DFT results

Ba2Zn2As2O [No. 12], at T = 300 K; r²SCAN; single-grain lattice thermal conductivity κ_l (a axis, 100 nm grain): 1.8 W m-1 K-1; intragrain lattice thermal conductivity along b for a grain size of 100 nm: 2.3 W m-1 K-1; intragranular κ_lat along the c axis (grain size 100 nm): 1.4 W m-1 K-1
TiMo2Se6 [P3m1], -1.5% biaxial strain in the (0001) plane, other dimensions held; rVV10; softest optical mode frequency at q = 0 (negative if unstable): 21.50 cm-1
BaGa2Se4 [Cccm], V on Ga's site, in the growth that favours it most; r2SCAN+rVV10 with HSE06 band edges; formation energy in the +2 charge state with the Fermi level at the valence band maximum: -0.11 eV; formation energy in the +1 charge state with the Fermi level at the valence band maximum: -0.25 eV; formation energy in the 0 charge state with the Fermi level at the valence band maximum: 0.58 eV; formation energy in the -1 charge state with the Fermi level at the valence band maximum: 3.07 eV
hematite (iron sesquioxide); B3LYP; calculated bandgap: 3.34 eV [observed: band gap 2.2 eV (α, pure)]
Ca5Au2Ge [No. 140]; r²SCAN; L*: 78; color coordinate a*: 0.00; CIELAB b*: 5; C*: 5
a-Si78N17O5 (density 2.291 g/cm³); r2SCAN+rVV10 (remark: a learned potential made the glass); harmonic heat capacity at 100 K: 0.273 J/g·K; harmonic heat capacity at 150 K: 0.442 J/g·K; harmonic heat capacity at 200 K: 0.571 J/g·K; harmonic heat capacity at 250 K: 0.665 J/g·K; harmonic heat capacity at room temperature: 0.734 J/g·K; harmonic heat capacity at 400 K: 0.823 J/g·K
Y3Pt2Zn3 [No. 189]; r²SCAN; interband ε_2 at 0.5 eV: 104; interband ε_2 at 0.75 eV: 76; interband ε_2 at 1 eV: 40; interband ε_2 at 1.25 eV: 26; interband ε_2 at 1.5 eV: 20; interband ε_2 at 2 eV: 14
a-AlPrO3/GaN; r2SCAN with hybrid band edges (remark: a learned potential made the glass; 4f levels left out); valence band offset ΔE_v (positive if lower in AlPrO3): 0.886 eV
Zr2WS6 [No. 12]; rVV10; atomic volume: 21.3 Å3/atom
Fr3PtH5 [P4/mbm]; r2SCAN+rVV10 shifted to the HSE06 gap; n(E ⊥ c) at 589 nm: 2.00; refractive index n_c at 589 nm: 2.02
LiV3O6(TeO3)2 [No. 2]; r²SCAN; energy offset between the first and second valence bands: 0.03 eV
TiMo2CrN4 [No. 156]; GGA-PBEsol; DOS within ~0.2 eV of E_F: 0.469 states/eV per atom
CuZn2AlSe4 [No. 121]; r²SCAN; largest component of the Pockels tensor: 1.93 pm/V; largest EO figure of merit n³r: 33.7 pm/V; max. EO figure of merit n³r/ε_r (ε_r parallel to the field): 3.63 pm/V
Pd6SnBi2 [No. 107]; r²SCAN; interband ε_2 at 3 eV: 8.6; interband ε_2 at 5 eV: 6.0
P4Se5 [Pna21]; HSE06+D3; highest Γ-point phonon frequency without LO–TO splitting (HSE06): 519 cm-1; HSE06-calculated ratio of the strongest infrared line's strength to the summed strength of all lines: 25 %; maximum IR mode intensity calculated with HSE06: 272 km/mol per formula unit; volume-normalized sum of all IR mode intensities calculated with HSE06: 4.86 km/mol per Å³; frequency ω of the mode with the highest IR intensity at the HSE06 level: 518 cm-1
Cu3Sc3SiSe8 [No. 81], ε_biax = -2.4% in the (001) plane; r2SCANh; calculated bandgap: 2.09 eV